crystal & symmetry & functional & remark & result \\
\hline
Nb$_2$O$_3$ & No. 148 & HSE06 + spin-orbit coupling & The electrons are so heavy that they may hop rather than move in bands, which the calculation assumes & undoped Seebeck coefficient (a, 300 K) 534 μV/K; undoped Seebeck coefficient (a, 600 K) 315 μV/K; undoped Seebeck coefficient (a, 900 K) 213 μV/K; undoped Seebeck coefficient (c, 300 K) 602 μV/K; undoped Seebeck coefficient (c, 600 K) 362 μV/K; undoped Seebeck coefficient (c, 900 K) 272 μV/K \\
S$_2$SnSr$_2$Te$_2$ & No. 11 & r2SCAN + spin-orbit coupling & The undoped crystal's own electrons and holes change the coefficient by 10 μV/K or more up to 10¹⁸ per cm³ at 600 K and up to 10¹⁹ at 900 K, and the second set's often at heavier doping and lower temperature too. Those values, of which some even have their sign reversed, hang on the gap, and on giving electrons and holes the same relaxation time. r2SCAN usually makes a gap too narrow. HSE06 gives these bands a gap of 0.87 eV & undoped Seebeck coefficient (third, 300 K) 264 μV/K; undoped Seebeck coefficient (third, 600 K) 154 μV/K; undoped Seebeck coefficient (third, 900 K) 109 μV/K \\
As$_2$Ba$_2$O$_2$Zn$_3$ & No. 139 & r2SCAN + spin-orbit coupling & The undoped crystal's own electrons and holes change the coefficient by 10 μV/K or more up to 10¹⁸ per cm³ at 600 K and up to 10¹⁹ at 900 K, and the second set's often at heavier doping and lower temperature too. Those values, of which some even have their sign reversed, hang on the gap, and on giving electrons and holes the same relaxation time. r2SCAN usually makes a gap too narrow. HSE06 gives these bands a gap of 0.96 eV & undoped Seebeck coefficient (300 K) -338 μV/K; undoped Seebeck coefficient (600 K) -247 μV/K; undoped Seebeck coefficient (900 K) -183 μV/K \\
As$_2$Ba$_2$Ge & No. 14 & r2SCAN + spin-orbit coupling & The undoped crystal's own electrons and holes change the coefficient by 10 μV/K or more up to 10¹⁸ per cm³ at 600 K and up to 10¹⁹ at 900 K, and the second set's often at heavier doping and lower temperature too. Those values, of which some even have their sign reversed, hang on the gap, and on giving electrons and holes the same relaxation time. r2SCAN usually makes a gap too narrow. HSE06 gives these bands a gap of 0.91 eV & undoped Seebeck coefficient (600 K) -230 μV/K; undoped Seebeck coefficient (900 K) -195 μV/K \\
O$_6$Sb$_2$W & No. 2 & r2SCAN + spin-orbit coupling & - & undoped Seebeck coefficient (best conducting, 900 K) -456 μV/K; undoped Seebeck coefficient (second, 900 K) -872 μV/K; undoped Seebeck coefficient (third, 900 K) 781 μV/K \\
AsCaFZn & No. 129 & HSE06 + spin-orbit coupling & - & undoped Seebeck coefficient (a, 900 K) -210 μV/K; undoped Seebeck coefficient (c, 900 K) -1129 μV/K \\
PtTi3S8 & R-3m & HSE06 + spin-orbit coupling & - & undoped Seebeck coefficient (600 K) 149 μV/K; undoped Seebeck coefficient (900 K) 106 μV/K \\
2H-LiNbS$_2$ & - & r2SCAN + spin-orbit coupling & The undoped crystal's own electrons and holes change the coefficient by 10 μV/K or more up to 10¹⁸ per cm³ at 900 K, and the second set's often at heavier doping and lower temperature too. Those values hang on the gap, and on giving electrons and holes the same relaxation time. r2SCAN usually makes a gap too narrow. HSE06 gives these bands a gap of 1.14 eV & undoped Seebeck coefficient (a, 600 K) 61 μV/K; undoped Seebeck coefficient (a, 900 K) 53 μV/K \\
Bi$_3$O$_2$S$_3$ & No. 139 & r2SCAN + spin-orbit coupling & The undoped crystal's own electrons and holes change the coefficient by 10 μV/K or more up to 10¹⁹ per cm³ at 300 K, up to 10²⁰ at 600 K and up to 10²¹ at 900 K, and the second set's often at heavier doping and lower temperature too. Those values, of which some even have their sign reversed, hang on the gap, and on giving electrons and holes the same relaxation time. r2SCAN usually makes a gap too narrow. HSE06 gives these bands a gap of 0.36 eV & undoped Seebeck coefficient (300 K) -182 μV/K; undoped Seebeck coefficient (600 K) -104 μV/K; undoped Seebeck coefficient (900 K) -80 μV/K \\
BeGeAs2 & I-42d & HSE06 + spin-orbit coupling & - & undoped Seebeck coefficient (600 K) 65 μV/K; undoped Seebeck coefficient (900 K) 63 μV/K \\
Se$_2$SmTl & No. 166 & r2SCAN + spin-orbit coupling & - & undoped Seebeck coefficient (a, 900 K) 23 μV/K; undoped Seebeck coefficient (c, 900 K) 788 μV/K \\
ordered AlAs$_{0.5}$P$_{0.5}$ & No. 115 & HSE06 + spin-orbit coupling & - & undoped Seebeck coefficient (a, 900 K) -231 μV/K; undoped Seebeck coefficient (c, 900 K) -494 μV/K \\
BaCdGe & No. 194 & HSE06 + spin-orbit coupling & - & undoped Seebeck coefficient (a, 300 K) -6 μV/K; undoped Seebeck coefficient (a, 600 K) 8 μV/K; undoped Seebeck coefficient (a, 900 K) 15 μV/K; undoped Seebeck coefficient (c, 300 K) -45 μV/K; undoped Seebeck coefficient (c, 600 K) -54 μV/K; undoped Seebeck coefficient (c, 900 K) -56 μV/K \\
CdTe$_3$Zn$_2$ & No. 9 & HSE06 + spin-orbit coupling & - & undoped Seebeck coefficient (900 K) -580 μV/K \\
BiCl$_2$CuS & No. 63 & r2SCAN + spin-orbit coupling & The undoped crystal's own electrons and holes change the coefficient by 10 μV/K or more up to 10¹⁹ per cm³ at 600 K and up to 10²⁰ at 900 K, and the second set's often at heavier doping and lower temperature too. Those values, of which some even have their sign reversed, hang on the gap, and on giving electrons and holes the same relaxation time. r2SCAN usually makes a gap too narrow. HSE06 gives these bands a gap of 1.26 eV & undoped Seebeck coefficient (300 K) -352 μV/K; undoped Seebeck coefficient (600 K) -191 μV/K; undoped Seebeck coefficient (900 K) -133 μV/K \\
Ag$_2$O$_4$Sr & No. 88 & r2SCAN + spin-orbit coupling & The undoped crystal's own electrons and holes change the coefficient by 10 μV/K or more up to 10¹⁹ per cm³ at 900 K, and the second set's often at heavier doping and lower temperature too. Those values hang on the gap, and on giving electrons and holes the same relaxation time. r2SCAN usually makes a gap too narrow. HSE06 gives these bands a gap of 2.47 eV; The holes are so heavy that they may hop rather than move in bands, which the calculation assumes & undoped Seebeck coefficient (a, 900 K) -336 μV/K; undoped Seebeck coefficient (c, 900 K) -169 μV/K \\